Calculated properties

rhombohedral BaTa₂O₁₁P₂ (R3̄m, #166), CB electrons by r²SCAN + spin-orbit coupling → Seebeck coefficient S at T = 300 K and doping concentration 1e+18 cm⁻³ -516 μV/K, Seebeck coefficient S at T = 300 K and doping concentration 1e+19 cm⁻³ -319 μV/K, Seebeck coefficient S at T = 300 K and doping concentration 1e+20 cm⁻³ -134 μV/K, Seebeck coefficient S at T = 300 K and doping concentration 1e+21 cm⁻³ -83 μV/K
orthorhombic MgCu₂SiSe₂S₂ (Fmm2, #42), CB electrons by r²SCAN + spin-orbit coupling → Seebeck coefficient S at T = 300 K and doping concentration 1e+18 cm⁻³ -310 μV/K, Seebeck coefficient S at T = 300 K and doping concentration 1e+19 cm⁻³ -134 μV/K, Seebeck coefficient S at T = 300 K and doping concentration 1e+20 cm⁻³ -39 μV/K
orthorhombic GaY₃S₆ (Cmc2₁, #36), p-type carriers by r²SCAN + spin-orbit coupling → Seebeck coefficient S at T = 300 K and doping concentration 1e+18 cm⁻³ 562 μV/K, Seebeck coefficient S at T = 300 K and doping concentration 1e+19 cm⁻³ 365 μV/K, Seebeck coefficient S at T = 300 K and doping concentration 1e+20 cm⁻³ 182 μV/K, Seebeck coefficient S at T = 300 K and doping concentration 1e+21 cm⁻³ 80 μV/K
rhombohedral Ta₄Ag₂O₁₁ (R3̄c, #167), p-type carriers by HSE06 + spin-orbit coupling → Seebeck coefficient S at T = 300 K and doping concentration 1e+18 cm⁻³ 717 μV/K, Seebeck coefficient S at T = 300 K and doping concentration 1e+19 cm⁻³ 519 μV/K, Seebeck coefficient S at T = 300 K and doping concentration 1e+20 cm⁻³ 322 μV/K, Seebeck coefficient S at T = 300 K and doping concentration 1e+21 cm⁻³ 132 μV/K
monoclinic Ga₄InAgTe₈ (C2, #5), p-type carriers by r²SCAN + spin-orbit coupling (remark: The undoped crystal's own electrons and holes change the coefficient by 10 μV/K or more up to 10¹⁸ per cm³ at 600 K and up to 10¹⁹ at 900 K, and the second set's often at heavier doping and lower temperature too. Those values, of which some even have their sign reversed, hang on the gap, and on giving electrons and holes the same relaxation time. r2SCAN usually makes a gap too narrow. HSE06 gives these bands a gap of 0.75 eV) → Seebeck coefficient S at T = 300 K and doping concentration 1e+18 cm⁻³ 400 μV/K, Seebeck coefficient S at T = 300 K and doping concentration 1e+19 cm⁻³ 229 μV/K, Seebeck coefficient S at T = 300 K and doping concentration 1e+20 cm⁻³ 124 μV/K, Seebeck coefficient S at T = 300 K and doping concentration 1e+21 cm⁻³ 37 μV/K
rhombohedral Ca₃Si₉B₃₆C (R3m, #160), p-type carriers by HSE06 + spin-orbit coupling → Seebeck coefficient S at T = 300 K and doping concentration 1e+18 cm⁻³ 573 μV/K, Seebeck coefficient S at T = 300 K and doping concentration 1e+19 cm⁻³ 376 μV/K, Seebeck coefficient S at T = 300 K and doping concentration 1e+20 cm⁻³ 187 μV/K, Seebeck coefficient S at T = 300 K and doping concentration 1e+21 cm⁻³ 38 μV/K
tetragonal ordered In₀.₅Al₀.₅P (I4̄2d, #122), CB electrons by r²SCAN + spin-orbit coupling → Seebeck coefficient S at T = 300 K and doping concentration 1e+18 cm⁻³ -398 μV/K, Seebeck coefficient S at T = 300 K and doping concentration 1e+19 cm⁻³ -212 μV/K, Seebeck coefficient S at T = 300 K and doping concentration 1e+20 cm⁻³ -106 μV/K, Seebeck coefficient S at T = 300 K and doping concentration 1e+21 cm⁻³ -38 μV/K
CuInS2 (Pna21), electrons by HSE06 + spin-orbit coupling → Seebeck coefficient S at T = 300 K and doping concentration 1e+18 cm⁻³ -254 μV/K, Seebeck coefficient S at T = 300 K and doping concentration 1e+19 cm⁻³ -95 μV/K, Seebeck coefficient S at T = 300 K and doping concentration 1e+20 cm⁻³ -26 μV/K